First-principles data

According to PBEsol, rock-salt LaTe (Fm-3m) has a unit-cell volume (8 atoms) of 260.9 Å³.

According to optB88-vdW, TiMoS3Se (P3m1) has a unit-cell volume (Z = 2) of 236.7 Å³.

According to PBE, AuIn2 (P2_1/c) has a unit-cell volume of 303.8 Å³, a number of formula units Z of 4 and a volume per atom of 25.32 Å³.

At the PBE+D3(BJ) level, TiCl4 (P2/c) shows a unit-cell volume of 248.0 Å³, a number of atoms in the cell of 10 and a volume per atom of 24.80 Å³.

According to MACE-MPA-0 (machine-learned potential), Fe3CoPdNi (P4mm) has a unit-cell volume (6 atoms) of 74.74 Å³.

According to revPBE+D3, Cd2Zn3SeTe4 (Imm2) has a unit-cell volume of 587.4 Å³ and a number of formula units Z of 2.

According to MACE-MPA-0 (machine-learned potential), Ta5Nb5N12 (P321) has a unit-cell volume of 248.2 Å³, a number of formula units Z of 1 and a volume per atom of 11.28 Å³.

At the HSE06+D3(BJ) level, TaSn2S6 (R-3) shows a unit-cell volume (hexagonal axes) of 575.2 Å³ and a number of atoms in the cell of 27.

According to PET-MAD-S 1.6 (machine-learned potential), InAlPSb (P3m1) has a unit-cell volume of 108.8 Å³ and a number of formula units Z of 1.

At the r2SCAN+rVV10 level, K3SiPo3 (C2/c) shows a unit-cell volume (56 atoms) of 2143 Å³ and a volume per atom of 38.26 Å³.

According to LDA, PdCuGa2 (Fm-3m) has a unit-cell volume of 215.2 Å³, a number of atoms in the cell of 16 and a volume per atom of 13.45 Å³.

According to PET-OMat-S+D3(BJ) (machine-learned potential), ZrVI6 (P-31m) (remark: not the ground state) has a unit-cell volume (Z = 1) of 286.3 Å³ and a volume per atom of 35.79 Å³.

At the PBE level, Li2Mg4GaAg (P4/mmm) shows a unit-cell volume (8 atoms) of 148.4 Å³.

According to LDA, ordered Al0.25Ga0.75Sb (Cm) has a unit-cell volume (16 atoms) of 448.6 Å³.

According to r2SCAN+rVV10, FePdSb4 (P2/m) has a unit-cell volume (6 atoms) of 129.8 Å³.

At the r2SCAN level, Ca3ZnS4 (Pm-3m) shows a unit-cell volume of 173.6 Å³ and a number of atoms in the cell of 8.